Computed values

When zirconium nickel arsenide (Zr₂NiAs₂) (P6₃/mmc) is calculated with r2SCAN+rVV10, the plasma frequency along a is 2.34 eV, the plasma frequency along b is 2.34 eV, the plasma frequency along c is 2.39 eV and the highest plasma frequency of any direction is 2.39 eV.